## tetragonal Zr2GeAs3 (P-4m2)
r2SCAN meta-GGA results
unit cell volume: 114.3 Å³
number of atoms in the cell: 6

## orthorhombic InBPAs (Pmm2)
DFT (PBEsol) results
unit-cell volume: 74.89 Å³
number of formula units Z: 1
volume per atom: 18.72 Å³

## cubic Cs2NaNpBr6 (Fm-3m)
r2SCAN+rVV10 results
volume of the unit cell (Z = 4): 1477 Å³

## hexagonal PtAg5 (P-6m2)
r2SCAN meta-GGA results
unit cell volume (6 atoms): 100.8 Å³

## rhombohedral CuBiH4 (R-3m)
DFT (PBE) results
unit cell volume (hexagonal axes, 18 atoms): 189.8 Å³

## ZrNbAs (I4/mmm)
HISS results
unit cell volume: 217.2 Å³
number of atoms in the cell: 12

## monoclinic MgNb2S4 (Pm)
r2SCAN meta-GGA results
cell volume V: 126.6 Å³
number of formula units Z: 1
volume per atom: 18.09 Å³

## monoclinic HfNb6Mo2 (C2/m)
r2SCAN meta-GGA results
volume of the unit cell (Z = 2): 320.8 Å³

## monoclinic HfTiC (C2/m)
r2SCAN meta-GGA results
volume of the conventional unit cell: 179.5 Å³
number of formula units Z: 4
volume per atom: 14.96 Å³

## Al4AsSb3 (P-4m2)
PET-OMAD-S (machine-learned potential) results
cell volume: 219.9 Å³
number of atoms in the cell: 8
volume per atom: 27.48 Å³

## monoclinic Nb3VCo2Si4 (C2)
DFT (PBEsol) results
unit-cell volume: 270.2 Å³
number of atoms in the cell: 20
volume per atom: 13.51 Å³

## InGa2AlSb4 (R3m)
vdW-DF results
cell volume (hexagonal axes, 24 atoms): 810.7 Å³

## tetragonal Au2Sn (I4/mmm)
r2SCAN meta-GGA results
unit-cell volume (Z = 2): 120.8 Å³

## monoclinic aluminum oxide hydroxide (C2/m)
r2SCAN meta-GGA results
volume of the unit cell: 364.8 Å³
number of formula units Z: 12

## TiNbCo (Cmcm)
r2SCAN meta-GGA results
cell volume V: 182.6 Å³
number of atoms in the cell: 12

## KZn4(BO3)3 (P2/c)
rev-vdW-DF2 results
volume of the unit cell: 433.2 Å³
number of formula units Z: 2

## SrLa2O2(O2)2 (C2/m)
r2SCAN meta-GGA results
unit-cell volume: 277.6 Å³
number of formula units Z: 2

## rhombohedral Ti3Pt4 (R-3)
r2SCAN meta-GGA results
volume of the conventional unit cell (hexagonal axes, Z = 6): 659.4 Å³

## LaMn2Ge2 (I4/mmm)
DFT (PBE) results
unit cell volume (Z = 2): 183.0 Å³

## UAu2 (Cmcm)
DFT (PBEsol) results
volume of the conventional unit cell: 250.3 Å³
number of atoms in the cell: 12

## monoclinic NiWSe4 (P2/c)
HISS results
cell volume V (Z = 2): 223.3 Å³

## tetragonal sodium tetrathiophosphate
DFT (PBE) results
unit cell volume (16 atoms): 352.8 Å³

## orthorhombic IrIn2 (Fddd)
MACE-MPA-0 (machine-learned potential) results
unit cell volume (48 atoms): 984.3 Å³

## tetragonal HfVGe (P4/nmm)
PET-OMat-S (machine-learned potential) results
conventional cell volume (6 atoms): 99.86 Å³
volume per atom: 16.64 Å³